DFT results

IrDy6O12 (No. 148) | r²SCAN | unit cell volume (hexagonal axes) 766.1 Å³ | number of formula units Z 3